First-principles data

r2SCAN run on FeCu4Pd4 (I4/mmm, No. 139) finished: cell volume V (Z = 2) = 238.3 Å³, volume per atom = 13.24 Å³